Computed values

Hf$_3$RuRh$_2$ in P4/mmm, #123
functional: DFT (LDA)
density of states within about 0.2 eV of the Fermi level: 0.791 states/eV per atom

WAu$_6$Sn in P4/mmm, #123
functional: DFT (PBEsol)
lowest optical phonon at the zone centre (negative if imaginary): 33.81 cm⁻¹

NaClO$_3$ in P2$_1$3, #198
functional: vdW-DF3-opt2
isotropic shear modulus: 16.4 GPa
isotropic Young's modulus: 41.8 GPa
isotropic Poisson's ratio: 0.277
elastic constant C11: 60.4 GPa
elastic constant C12: 16.6 GPa
elastic constant C13: 16.6 GPa
experimental value: shear modulus = 13.8 GPa (cubic, 298 K, Hill average of single-crystal constants, ultrasonic pulse), Poisson's ratio = 0.271 (cubic, 298 K, Hill average of single-crystal constants, ultrasonic pulse), C11 = 49.2 GPa (cubic, single crystal, 298 K), C12 = 14.1 GPa (single crystal, 293 K, ultrasonic)

Cu$_2$GeSSe$_2$ in Cmc2$_1$, #36, (010) plane strained biaxially by +2.4%
functional: vdW-DF-C09
energy relative to the unstrained cell: 8.344 meV/atom
mean in-plane stress, positive in tension: 2.563 GPa

Sr2AmOsO6 in P21/c
functional: DFT (r2SCAN)
net magnetic moment: 0.30 μB per atom

Sr$_5$Pb$_3$ in I4/mcm, #140
functional: DFT (r2SCAN)
states at the Fermi level: 0.23 per eV per atom

amorphous Ge$_{31}$Se$_{63}$Te$_6$
functional: r2SCAN+rVV10
remark: a learned potential made the glass
density: 4.221 g/cm³
Young's modulus: 15.139 GPa
mean coordination: 2.623
mean bond length: 2.402 Å
formation energy: -0.167 eV/atom

YbGa$_6$ in P4/nbm, #125
functional: DFT (r2SCAN)
mean Bader charge (Yb): 1.37 e
mean Bader charge (Ga): -0.23 e